With HSE06 with spin-orbit coupling, we obtain for Ag3Mg2SbO6 (R-3c, No. 167) (plane: (0 0 1), donors: 10, acceptors: 10, bias: 0.3, permittivity: 2) a calculated offset of the lowest direct gap above the band gap of 0.00 eV and an electron density-of-states effective mass on the n side of 0.49 m_e.